Simulation summary

Formula; Symmetry; Theory; Direction-averaged coefficient of linear thermal expansion (CLTE) at 300 K [ppm/K]; Mean coefficient of linear thermal expansion from 300 to 1000 K [ppm/K]; Coefficient of thermal expansion at 300 K in the full quasiharmonic approximation [ppm/K]; Mode-averaged Grüneisen parameter ⟨γ⟩ at T = 300 K; Thermal pressure coefficient at 300 K [MPa/K]; Zero-point volume expansion [% of volume]; observed
CaGe(PO4)2; No. 15; r2SCAN meta-GGA; 10.0; 11.5; 10.5; 1.03; 2.4; 0.87; -
In3AlN4; No. 8; r2SCAN meta-GGA; 4.0; 5.4; 4.0; 0.82; 1.8; 0.65; -
FeB-type ZrSi; -; r2SCAN meta-GGA; 7.5; 8.2; 7.7; 1.58; 3.3; 0.46; ZrSi (phase not stated): linear thermal expansion coefficient 8.3 10⁻⁶/K